With r2SCAN, we obtain for K2Pb2Ti2O7 (space group P-3) an average Bader charge of K of 0.87 e, an average Bader charge of Pb of 1.24 e, an average Bader charge of Ti of 2.22 e and an average Bader charge of O of -1.24 e.
Calculations on Sr2PtAs2 (space group C2/m) with r2SCAN+rVV10 yield an average Bader charge of Sr of 1.42 e, an average Bader charge of Pt of -0.98 e and an average Bader charge of As of -0.93 e.
Calculations on PbSn3S6 (space group P2_1/m) with r2SCAN+rVV10 yield an average Bader charge of Pb of 1.07 e, an average Bader charge of Sn of 1.47 e and an average Bader charge of S of -0.91 e.
With r2SCAN+rVV10, we obtain for Mo2Te3S (space group P3m1) an average Bader charge of Mo of 0.83 e, an average Bader charge of Te of -0.30 e and an average Bader charge of S of -0.76 e.
With r2SCAN, we obtain for CaTi4(PO4)6 (space group R-3) an average Bader charge of Ca of 1.70 e, an average Bader charge of Ti of 2.47 e, an average Bader charge of P of 3.91 e and an average Bader charge of O of -1.46 e.
Calculations on Y3Ir3In2Sn (space group Amm2) with r2SCAN yield an average Bader charge of Y of 1.72 e, an average Bader charge of Ir of -1.86 e, an average Bader charge of In of 0.14 e and an average Bader charge of Sn of 0.15 e.
With r2SCAN, we obtain for MnNi3Al4 (space group Pmmm) an average Bader charge of Mn of -1.16 e, an average Bader charge of Ni of -1.80 e and an average Bader charge of Al of 1.64 e.
With r2SCAN, we obtain for LaPt3 (space group R-3m) an average Bader charge of La of 1.64 e and an average Bader charge of Pt of -0.55 e.
With r2SCAN+rVV10, we obtain for K2LiMgCl5 (space group Cmc21) an average Bader charge of K of 0.86 e, an average Bader charge of Li of 0.90 e, an average Bader charge of Mg of 1.74 e and an average Bader charge of Cl of -0.87 e.
Calculations on CaMn2SbO4 (space group C2/c) with r2SCAN+U yield an average Bader charge of Ca of 1.56 e, an average Bader charge of Mn of 1.48 e, an average Bader charge of Sb of 1.13 e and an average Bader charge of O of -1.41 e.
With r2SCAN+rVV10, we obtain for C8H6N6NiZn (space group C2/c) an average Bader charge of Zn of 1.39 e, an average Bader charge of Ni of 0.83 e, an average Bader charge of C of 0.71 e, an average Bader charge of N of -1.43 e and an average Bader charge of H of 0.11 e.
With r2SCAN, we obtain for PbLu2S4 (space group Pnma) an average Bader charge of Pb of 1.16 e, an average Bader charge of Lu of 2.00 e and an average Bader charge of S of -1.29 e.
Calculations on C6H6CuIN2O (space group P2_1/c) with r2SCAN+rVV10 yield an average Bader charge of Cu of 0.45 e, an average Bader charge of C of 0.43 e, an average Bader charge of O of -1.24 e, an average Bader charge of N of -1.32 e, an average Bader charge of H of 0.22 e and an average Bader charge of I of -0.45 e.
With r2SCAN, we obtain for Mg4Au5Al (space group P4/mmm) an average Bader charge of Mg of 1.62 e, an average Bader charge of Au of -1.66 e and an average Bader charge of Al of 1.82 e.
Calculations on K6MnTe4 (space group P6_3mc) with r2SCAN+rVV10 yield an average Bader charge of K of 0.78 e, an average Bader charge of Mn of 0.91 e and an average Bader charge of Te of -1.40 e.
With r2SCAN+rVV10, we obtain for BiAuF8 (space group P21/m) an average Bader charge of Bi of 2.32 e, an average Bader charge of Au of 2.21 e and an average Bader charge of F of -0.57 e.